Calculated properties

DFT-r2SCAN run on MnGaCr4S8 (F-43m, #216), at 300 K (remark: metallic, and in good metals electrons carry most of the heat; the lattice part leaves out scattering by electrons, so may be too high) finished: lattice thermal conductivity = 11 W/(m K), isotopically pure lattice thermal conductivity = 11 W/(m K), lattice thermal conductivity in 100 nm grains = 5.3 W/(m K), lattice thermal diffusivity = 5.2 mm²/s, isochoric heat capacity = 2.02 MJ/(m³ K), heat capacity weighted anharmonic linewidth percent of frequency = 0.86
r2SCAN+rVV10 run on Ba3SrTe4 (Cmmm, #65), at 300 K finished: lattice thermal conductivity = 6.1 W/(m K), isotopically pure lattice thermal conductivity = 6.2 W/(m K), lattice thermal conductivity in 100 nm grains = 4.1 W/(m K), lattice thermal diffusivity = 6.2 mm²/s, isochoric heat capacity = 0.98 MJ/(m³ K), heat capacity weighted anharmonic linewidth percent of frequency = 0.94